Calculated properties

* VCr2TiC2 (P6_3/mmc), at the lattice parameters of TiCr2AlC2: PBEsol+DMFT Sommerfeld coefficient γ 17.856 mJ/(mol K²)
* MoHfCa2O6 (P2_1/c): r²SCAN+U phonon entropy Sph(50 K) 10 J/(mol K), phonon entropy Sph(100 K) 46 J/(mol K), phonon entropy Sph(200 K) 130 J/(mol K), phonon entropy Sph(298 K) 202 J/(mol K), phonon entropy Sph(600 K) 355 J/(mol K), phonon entropy Sph(1000 K) 477 J/(mol K)
* GaMo2TiC2 (P6_3/mmc): PBEsol+DMFT Sommerfeld coefficient γ 6.918 mJ/(mol K²)
* CoW5 (Cmmm), -1.5% strain applied along the [100] axis: PBEsol+DMFT Sommerfeld coefficient γ 40.068 mJ/(mol K²)
* Ni2CoFeMn4 (Pmmm), SL with (m, n) = (1, 1): PBEsol+DMFT Sommerfeld coefficient γ 88.24 mJ/(mol K²)
* Ca2Pt2AlSn3 (Cm): DFT-r2SCAN distance to the convex hull 42 meV atom⁻¹, crystal binding energy relative to isolated atoms 4.44 eV atom⁻¹, total DOS at the Fermi energy 0.28 per eV per atom, unrenormalized Sommerfeld coefficient γ0 5.20 mJ/(mol K²), density 8.07 g/cc, formation energy per atom including spin-orbit coupling -0.812 eV atom⁻¹
* Zn2Pt8Ti (C2/m): DFT-r2SCAN distance to the convex hull 97 meV atom⁻¹, crystal binding energy relative to isolated atoms 5.36 eV atom⁻¹, total DOS at the Fermi energy 0.89 per eV per atom, unrenormalized Sommerfeld coefficient γ0 23.1 mJ/(mol K²), density 17.59 g/cc, formation energy per atom including spin-orbit coupling -0.518 eV atom⁻¹
* Pt4MgY3Sb4 (P-43m): PET-OMAD-S (machine-learned potential) average linear CTE at 300 K 10.68 ppm/°C, Grüneisen coefficient at a temperature of 300 K 1.867, CP(T = 300 K) 293.3 J/(mol K), entropy at 298.15 K 466.6 J/(mol K)